First-principles data

DyCu2In (space group Fm-3m) by DFT-r2SCAN -> ħω_ph at 50% of cumulative ρ(77 K) 8.9 meV
KTl(CN)4 (space group I41/a) by DFT-r2SCAN -> m_h* (ab plane) 4.4 m0, c-axis hole effective mass 25 m0
Sb (0001)–layered boron nitride-type BN (0001) interface by r²SCAN+rVV10 (remark: this method failed its lab check) -> work of separation 0.26 J/m², metal–substrate work of adhesion W_a (not exceeding 2σ_metal) 0.26 J/m², equilibrium contact angle 97 deg
Ru2SbAs3 (space group #6), T = 600 K by DFT-r2SCAN -> κ_L along a in a single 100 nm grain 6.6 W/mK, phonon thermal conductivity in the b direction inside one 100 nm grain 9.0 W/mK, intragrain lattice thermal conductivity along c for a grain size of 100 nm 6.8 W/mK
MgHgTe2 (space group #122) by DFT-HSE06 -> electronic dielectric constant 7.20, index of refraction 2.68, refractive index anisotropy (Δn) 0.022, sub-bandgap reflectance 0.209, optical polarizability 21.9 Å³ per formula unit
Ti2CrGa (space group P4/mmm) by DFT-r2SCAN -> average atomic basin volume of titanium from Bader analysis 11.2 Å3, average atomic basin volume of chromium from Bader analysis 16.9 Å3, average atomic basin volume of gallium from Bader analysis 19.9 Å3
BaAl4O7 (space group #15) by DFT-r2SCAN -> single-axis rms displacement u_rms (Ba, 0 K) 0.038 angstrom, single-axis rms displacement u_rms (Al, 0 K) 0.044 angstrom, single-axis rms displacement u_rms (O, 0 K) 0.057 angstrom
Fe2VSn (space group Fm-3m) by DFT-r2SCAN -> mean linear expansion coefficient α at 1000 K 13.9 ×10⁻⁶ K⁻¹, mean linear expansion coefficient α at 1300 K 14.2 ×10⁻⁶ K⁻¹
SmRu2 (space group Fd-3m) by DFT-r2SCAN -> mass per unit volume 10.8 g/cm3
Y4InSnN (space group #63) by DFT-r2SCAN -> electron occupation of the 4d subshell per yttrium atom 1.8, occupied Y 4d band centre relative to E_F -2.39 eV, electron occupation of the 5s subshell per indium atom 1.2, occupied In 5s band centre relative to E_F -5.75 eV, electron occupation of the 5p subshell per indium atom 2.7, occupied In 5p band centre relative to E_F -1.46 eV
TiIr (space group P4/mmm) by WC -> average DOS within approximately ±0.2 eV of the Fermi level 0.994 states/eV per atom, average electron speed at the Fermi level 4.271 10⁵ m/s
SrPd2Al (space group R-3m) by DFT-r2SCAN -> ħω_p (intraband, unscreened) 5.75 eV, minimum unscreened plasma energy over polarizations 2.95 eV, lowest plasmon excitation energy 6.73 eV, negative of the ratio of the real to the imaginary part of the permittivity at 633 nm 1.1, total solar absorptance of an opaque surface 34 %, visible light transmission (VLT) through a 10 nm film 53 %
boric oxide (space group #9) by DFT-r2SCAN -> shear elastic modulus 168 GPa, modulus of elasticity 390 GPa; vs experiment: B2O3 (amorphous): shear modulus 6.8 GPa (glass, listed for glass transition range), Young's modulus 17.4 GPa (293 K)
beta-Ca3Al2N4 by DFT-HSE06 -> total magnetic moment per atom 0.00 μB/atom
Bi3SbO2S4 (space group #8), at 3 gigapascals by DFT-r2SCAN -> largest O–ligand distance in the first coordination shell 2.217 angstrom, (V − V_0)/V_0 -9.673 %
LiBa3Ru2O9 (space group #63) by DFT-r2SCAN -> critical temperature for antiferromagnetic order 195 K, T_MF 323 K, total magnon bandwidth W_mag 105 meV, lowest magnon velocity 13 km s⁻¹
Ba2RuH6(1 1 1) (space group #225), Ba termination above 3 H, from the bulk band edges by DFT-HSE06 -> surface ionization energy 3.60 eV
HfRuIrZn (space group #47) by DFT-r2SCAN -> B_0 216 GPa
BaCu4TiO(PO4)4 (space group #129) by r²SCAN+U -> average atomic basin volume of barium from Bader analysis 25.0 Å3, average atomic basin volume of copper from Bader analysis 10.8 Å3, average atomic basin volume of titanium from Bader analysis 7.8 Å3, average atomic basin volume of phosphorus from Bader analysis 2.7 Å3, average atomic basin volume of oxygen from Bader analysis 14.3 Å3
Ta4V5 (space group #139) by WC -> average DOS within approximately ±0.2 eV of the Fermi level 1.563 states/eV per atom
C12H8MnN4S2 (space group C2/c) by r²SCAN+rVV10 -> elastic tensor component C46 -5.1 GPa
Ba2SrAs4 (space group #43), Sn incorporated on the As sublattice, Wyck. 16b, frac. coords. 0.08 0 0.01 by DFT-HSE06 -> trap level E_t − E_v (+1/0) 0.07 eV, trap depth E_c − E_t (+1/0) 1.11 eV, trap level E_t − E_v (0/−1) 0.71 eV, trap depth E_c − E_t (0/−1) 0.47 eV
LaPt3Si (space group #99) by DFT-r2SCAN -> DOS(E_F) (with SOC) 0.60 per eV per atom, E_coh with spin-orbit coupling 5.93 eV atom⁻¹
ZrPdIn5 (space group #123) by DFT-r2SCAN -> average atomic basin volume of zirconium from Bader analysis 17.7 Å3, average atomic basin volume of palladium from Bader analysis 20.6 Å3, average atomic basin volume of indium from Bader analysis 23.4 Å3